Calculated properties

[HSE06 + spin-orbit coupling] AgIrS2 (P21/m), CB electrons: Seebeck coefficient at 900 K (doping 1e+18 per cm³) = -681 μV/K, Seebeck coefficient at 900 K (doping 1e+19 per cm³) = -483 μV/K, Seebeck coefficient at 900 K (doping 1e+20 per cm³) = -289 μV/K, Seebeck coefficient at 900 K (doping 1e+21 per cm³) = -124 μV/K
[r²SCAN] Y2GeWO8 (I-4): strongest Raman line = 911 cm-1, strongest Raman line percent of area = 40, strongest Raman line efficiency = 440 ×10⁻⁹ per cm per sr, total Raman efficiency = 1100 ×10⁻⁹ per cm per sr, mean electronic permittivity = 4.19
[HSE] AgMg2InSe4 (Cm): computed least direct gap = 1.16 eV
[r²SCAN] WMnB2 (Amm2): magnetic moment = 0.00 μB per atom